DFT results

According to MACE-MPA-0 (machine-learned potential), KAgBrI in R3m has a cell volume (hexagonal axes, 12 atoms) of 405.1 Å³.

According to PET-OMat-S+D3(BJ) (machine-learned potential), marcasite-type FeSe2 in Pnnm has a cell volume (6 atoms) of 96.28 Å³.

According to PBEsol, MgIn8 in I4/mmm has a cell volume (18 atoms) of 449.0 Å³.

At the r2SCAN level, Nb14RhGa in Cmmm shows a cell volume of 561.0 Å³ and a number of formula units Z of 2.

At the PET-OMAD-S (machine-learned potential) level, Cu3In2Bi in Amm2 shows a cell volume (Z = 2) of 227.3 Å³.

According to r2SCAN, NbV2CrN4 in Cmmm (remark: doubtful) has a cell volume (16 atoms) of 152.9 Å³.

At the PBEsol level, CsBr3 in Pnma shows a cell volume of 615.8 Å³ and a number of atoms in the cell of 16.

At the r2SCAN+U level, TiCl4 in P21/c shows a cell volume of 641.2 Å³, a number of formula units Z of 4 and a volume per atom of 32.06 Å³.